First-principles data

With r2SCAN meta-GGA, we obtain for Cs4RbAu5 in I4/m a density ρ of 5.68 g/cm^3, a decomposition energy ΔEd (compound minus competing phases) of 62 meV/atom and a crystal binding energy relative to isolated atoms of 2.35 eV/atom. Calculations on BaMgNa₂O₈P₂ in P3̄m1 with r2SCAN meta-GGA yield an in-plane (ab) hole effective mass of 6.8 mₑ and a hole effective mass along the c axis of 2.6 mₑ. Calculations on CoGe₂MnSc in I4̄m2 with r2SCAN + SOC yield an orbital moment μL of Co for spins parallel to the c axis of 0.039 μB and an orbital moment per Co atom (M ∥ a) of 0.049 μB. Calculations on Nb4CS5 in C2/m with r2SCAN meta-GGA yield a niobium 4d density of states at the Fermi energy per eV per niobium atom of 0.36, a carbon 2p density of states at the Fermi energy per eV per carbon atom of 0.029 and a sulfur 3p density of states at the Fermi energy per eV per sulfur atom of 0.082. Calculations on AgAuIn₃Sn in Pmm2 with PET-MAD-S 1.6 (machine-learned potential) yield a ΔHf of -0.12 eV/atom. Calculations on eta-diiron carbide with r2SCAN + SOC yield an anisotropy constant K of 1.45 MJ/m³, a MAE of 0.13 meV per magnetic atom, an anisotropy field of 2.3 T, a κ (magnetic hardness) of 0.86, a theoretical maximum energy product of 494 kJ/m³ and a spin-only saturation magnetization μ₀M_s of 1.58 T. Experiment gives Fe2C (ε) a saturation moment per atom of 1.15 μB. Calculations on Ga₂InMg in Pmmn with r2SCAN meta-GGA yield a volume-normalized absorption cross section of a small nanosphere in water (400–700 nm) of 4.0 μm²/μm³ and a volume-normalized absorption cross section of a small nanosphere in water (700–1350 nm) of 1.3 μm²/μm³. With r2SCAN+SOC, we obtain for a (110) slab of B₂Hf₂In in Cmmm (slab thickness = 12.1 Å) a work function of 3.69 eV. Calculations on Ni₇Si₂Y₃ in R3̄m with r2SCAN meta-GGA yield a plasma energy ħω_p of 3.24 eV, an rms electron group velocity at EF of 2.80 ×10⁵ m/s, a resistivity–mean free path product (ρλ) of 14.8 ×10⁻¹⁶ Ω m², a plasma frequency along the direction where it is lowest of 2.90 eV, a largest principal plasma frequency of 3.81 eV and an electrical resistivity times electron mean free path (ρ·λ) for transport along the best axis of 10.8 ×10⁻¹⁶ Ω m². Calculations on KPoRb in I4̄m2 with r2SCAN+D3(BJ)-ATM yield a V/N of 51.1 Å³/atom. Calculations on CaSn₂ in P3̄m1 (under uniaxial strain of +3% in the [112̄0] direction) with DFT (PBEsol) yield a V/N of 29.5 Å³/atom. Calculations on ScCuAuGa in F-43m with r2SCAN meta-GGA yield a V/N of 16.1 Å³/atom.